compound  space group  method  avg. Im ε_inter for λ from 800 to 2500 nm
tetragonal ScZr2InN  P4/mmm  r2SCAN  20